PtGaIrSiS2 in P21 (gap: own, wavelength: 248, thickness: 500) was studied in r2SCAN with independent particles and HSE06's gap, at long wavelengths, where its index of refraction n(λ → ∞) at the independent-particle level equals 3.67 and its zero-frequency birefringence at the independent-particle level equals 0.210.